Simulation summary

Compound & Theory & Remark & Result \\
\hline
1L-ZrSe2 in contact with 1T-TaS2 & r2SCAN+rVV10 & - & unrelaxed work of separation 0.275 J/m²; spacing 3.26 Å; work function of the contact 5.18 eV \\
1L-TiS3 in contact with Al (110) & r2SCAN+rVV10 & the sheet didn't stay whole & unrelaxed work of separation 1.82 J/m²; spacing 2.17 Å; work function of the contact 4.13 eV; change of vacuum level on adding the sheet 0.842 eV \\
1L-TiS3 in contact with TaC (100) & r2SCAN+rVV10 & the sheet didn't stay whole & unrelaxed work of separation 1.03 J/m²; spacing 2.89 Å; work function of the contact 3.67 eV; change of vacuum level on adding the sheet 1.16 eV \\
1L-SnSe2 in contact with CoSi2 (111) & r2SCAN+rVV10 & - & unrelaxed work of separation 1.08 J/m²; spacing 2.28 Å; work function of the contact 5.26 eV; change of vacuum level on adding the sheet -0.260 eV \\
monolayer MoSSe (S side down) on NbS2 & r2SCAN+rVV10 & - & unrelaxed work of separation 0.324 J/m²; spacing 3.19 Å; work function of the contact 6.30 eV; change of vacuum level on adding the sheet -1.10 eV \\
1L-GeSe in contact with Cr (110) & r2SCAN+rVV10 & the sheet didn't stay whole & unrelaxed work of separation 4.40 J/m²; spacing 1.98 Å; work function of the contact 4.95 eV; change of vacuum level on adding the sheet -0.455 eV \\